Calculations on Tl<sub>2</sub>MnPdCl<sub>6</sub> (space group P4/mbm, no. 127) with r2SCAN+U yield a unit cell volume (20 atoms) of 493.0 Å³ and a volume per atom of 24.65 Å³.
Calculations on MgZnIn4O8 (space group F-43m) with MACE-MPA-0+D3(BJ) (machine-learned potential) yield a unit cell volume of 723.4 Å³ and a number of formula units Z of 4.
With vdW-DF3-opt1, we obtain for NbGaF<sub>3</sub> (space group Pm-3m, no. 221) a unit cell volume (Z = 1) of 74.62 Å³.
With DFT-PBEsol, we obtain for Sc3C2 (space group R-3m) a unit cell volume (hexagonal axes) of 244.2 Å³, a number of atoms in the cell of 15 and a volume per atom of 16.28 Å³.
Calculations on B2 NiGa (space group Pm-3m, no. 221) with DFT (LDA) yield a unit cell volume (Z = 1) of 22.93 Å³ and a volume per atom of 11.47 Å³.
With PET-OMat-S (machine-learned potential), we obtain for IrRhNiAl<sub>3</sub> (space group P4mm, no. 99) a unit cell volume of 78.65 Å³ and a number of atoms in the cell of 6.
Calculations on Mg<sub>7</sub>La (space group P4/mmm, no. 123) with SevenNet-l3i5 (machine-learned potential) yield a unit cell volume of 203.8 Å³, a number of formula units Z of 1 and a volume per atom of 25.47 Å³.
With rVV10, we obtain for TaNbF<sub>8</sub> (space group Cmmm, no. 65) (remark: doubtful: it relaxed to a cell whose proportions differ from the given one's by over 8%) a unit cell volume of 268.9 Å³ and a number of formula units Z of 2.